Crystal  Symmetry  Method  Remark  Result
GeMo6Si  Pm-3  r2SCAN  -  magnetic moment per formula unit 0.00 μB
Sr2CoGa2O6 (strontium cobalt gallium oxide)  C2/m  r2SCAN  another spin order may be lower  total magnetic moment 3.00 μB per formula unit
Na2US3  C2/m  PBEsol  -  total magnetic moment 2.00 μB per formula unit
K4TiSiAs4  I222  r2SCAN+rVV10  -  magnetic moment 0.00 μB per formula unit
BaCoNiAs2 (barium cobalt nickel arsenide)  I-4m2  PBEsol  other calculations of this phase find no net moment  magnetic moment 0.93 μB/formula unit
Hf3Cr2Ga3  P63/mcm  PBE  -  net magnetic moment 0.00 μB/formula unit
Cu2Cd2O5 (copper cadmium oxide)  R-3m  r2SCAN  the magnetic order is undecided  magnetic moment per formula unit 0.56 μB
Y2PtN2 (yttrium platinum nitride)  I4/mmm  r2SCAN+rVV10  -  total magnetic moment per formula unit 0.00 μB
CsCl-type MgRh  Pm-3m  r2SCAN  -  net magnetic moment 0.00 μB/formula unit
MgVI4 (magnesium vanadium iodide)  P2/m  LDA  another spin order may be lower  magnetic moment per formula unit 3.0 μB
Ti2Ta2Al2C5  R-3m  r2SCAN  -  net magnetic moment 0.00 μB/formula unit
RhPtNi2Cu4  Fmm2  LDA  another spin order may be lower  magnetic moment 1.10 μB/formula unit
CaIrZn2 intermetallic  Cmcm  r2SCAN  -  net magnetic moment 0.00 μB per formula unit
Ag2BaC3S2  R-3m  r2SCAN+rVV10  -  total magnetic moment per formula unit 0.00 Bohr magnetons
BaPdAl2O5 (barium palladium aluminum oxide)  Cmcm  r2SCAN  -  magnetic moment per formula unit 0.00 μB
Hg2ZnS3 (mercury zinc sulfide)  Imm2  r2SCAN+rVV10  -  magnetic moment 0.00 μB per formula unit